DFT results

Crystal & Space group & Theory & Result \\
\hline
Ca2Pd3 & Immm & r2SCAN meta-GGA & Drude plasma energy ħΩ_p 3.71 eV; root-mean-square Fermi velocity 6.01 ×10⁵ m/s; ρλ 22.8 ×10⁻¹⁶ Ω m²; lowest plasma frequency ωp 3.09 eV; max. plasma freq. 4.09 eV; electrical resistivity times electron mean free path (ρ·λ) for transport along the best axis 19.1 ×10⁻¹⁶ Ω m² \\
C₁₀H₁₂N₂O₈S₂ & P1̄ & r2SCAN+rVV10 shifted to the HSE06 gap & refractive index n (λ → ∞) 1.67; ε∞ 2.77; index of refraction at 589 nm 1.69; birefringence in the long-wavelength limit 0.222; optical birefringence at 589 nm 0.239; Abbe number (νd) 37 \\